formula, symmetry, case, method, remark, result
ordered Ag₂SnSTe₁.₅Se₀.₅, "P1, no. 1", -, DFT-r2SCAN, -, calculated band gap 0.17 eV
LaRhSiN, P4/nmm, -, SevenNet-l3i5 (machine-learned potential), -, volume 16.9 Å³ per atom
CuHg2GaTe4, Cm, -, DFT-r2SCAN, -, formation energy -0.23 eV per atom
O2 Rb1 Sm1, "R3̄m, no. 166", Sm-site Zr (Zr_Sm), r2SCAN with HSE06 band edges, further charges may be stable, emission width at 300 K (hole capture at charge 0) 0.59 eV